Computed values

With HSE06, we obtain for orthorhombic ordered Zr<sub>0.5</sub>Ti<sub>0.5</sub>O<sub>2</sub> (space group Pca2<sub>1</sub>) a cell volume V of 259.7 Å³, a number of atoms in the cell of 24 and a volume per atom of 10.82 Å³.
With HSE06, we obtain for Sb4BNAs4 (space group I-4) a cell volume V (20 atoms) of 442.4 Å³.
With PBE+U, we obtain for rhombohedral La<sub>2</sub>NiGeO<sub>6</sub> (space group R-3) a cell volume V (hexagonal axes) of 361.5 Å³, a number of atoms in the cell of 30 and a volume per atom of 12.05 Å³.
Calculations on cubic ScVFe<sub>2</sub> (space group Fm-3m) with r2SCAN yield a cell volume V (Z = 4) of 230.6 Å³.